Q: What does DFT (r2SCAN) give for La2Rh4GaSi3 in P-4m2?
A: The average QTAIM charge of La is 1.59 e, the average QTAIM charge of Rh is -1.07 e, the average QTAIM charge of Ga is 0.30 e and the average QTAIM charge of Si is 0.27 e.

Task: estimate the DFT (r2SCAN) result for CsRuV2O8 in C2/m.
Answer: 2p orbital population per O atom (occupied states) 4.8 and normalized first moment of the occupied O 2p projected density of states about the VBM -2.62 eV